Calculated properties

* KNi$_{34}$Zn$_{23}$GaGe$_{5}$ [Cmmm, orthorhombic]: DFT (r2SCAN) conventional cell volume (128 atoms) 1518 Å³, volume per atom 11.86 Å³
* ScRhNi$_{2}$ [P4/mmm, tetragonal]: HSE12 (remark: doubtful: it relaxed to a cell whose proportions differ from the given one's by over 8%) conventional cell volume 55.76 Å³, number of atoms in the cell 4
* ScBiO$_{2}$ [R-3m, rhombohedral]: MACE-MPA-0 (machine-learned potential) conventional cell volume (hexagonal axes) 193.1 Å³, number of atoms in the cell 12, volume per atom 16.09 Å³
* platinum [Fm-3m, cubic]: DFT (r2SCAN) conventional cell volume (4 atoms) 61.14 Å³